First-principles data

Q: What does HSE06 give for electrons in Dy3AlC (space group Pm-3m)?
A: The S at carrier concentration 1e+18 cm⁻³ and T = 600 K is -27 uV/K, the S at carrier concentration 1e+19 cm⁻³ and T = 600 K is -29 uV/K, the S at carrier concentration 1e+20 cm⁻³ and T = 600 K is -44 uV/K and the S at carrier concentration 1e+21 cm⁻³ and T = 600 K is -56 uV/K.